Task: estimate the GGA-PBE result for SrCaRu2O6 (I-42m, No. 121).
Answer: unit-cell volume 241.6 Å³ and number of atoms in the cell 20